{"compound": "(NH₄)₂S₂O₅", "space_group": "No. 62", "method": "r2SCAN+rVV10", "average volume of nitrogen atoms by Bader partitioning [Å3]": 14.1, "average volume of hydrogen atoms by Bader partitioning [Å3]": 2.7, "average volume of sulfur atoms by Bader partitioning [Å3]": 10.2, "average volume of oxygen atoms by Bader partitioning [Å3]": 16.9}
{"compound": "FrAgCl₄", "space_group": "No. 15", "method": "r2SCAN+rVV10", "average volume of francium atoms by Bader partitioning [Å3]": 40.6, "average volume of silver atoms by Bader partitioning [Å3]": 16.5, "average volume of chlorine atoms by Bader partitioning [Å3]": 31.2}
{"compound": "Ca₂La₂RhPt₂", "space_group": "No. 12", "method": "DFT (r2SCAN)", "average volume of calcium atoms by Bader partitioning [Å3]": 17.2, "average volume of lanthanum atoms by Bader partitioning [Å3]": 24.4, "average volume of rhodium atoms by Bader partitioning [Å3]": 37.0, "average volume of platinum atoms by Bader partitioning [Å3]": 37.4}
{"compound": "Ba₂In₃Sn", "space_group": "No. 25", "method": "DFT (r2SCAN)", "average volume of barium atoms by Bader partitioning [Å3]": 31.7, "average volume of indium atoms by Bader partitioning [Å3]": 36.9, "average volume of tin atoms by Bader partitioning [Å3]": 41.1}